[r2SCAN meta-GGA] Rb₂PdH₄ (space group P4₂/mnm): isochoric molar heat capacity at 50 K = 53.2 J/(mol K), isochoric molar heat capacity at 100 K = 70.7 J/(mol K), isochoric molar heat capacity at 200 K = 90.3 J/(mol K), isochoric molar heat capacity at 298 K = 106.4 J/(mol K), isochoric molar heat capacity at 600 K = 138.6 J/(mol K), isochoric molar heat capacity at 1000 K = 156.8 J/(mol K)
[PBEsol+DMFT] LaNi₂SbN (space group Cmcm): Sommerfeld coefficient γ = 10.265 mJ/(mol K²)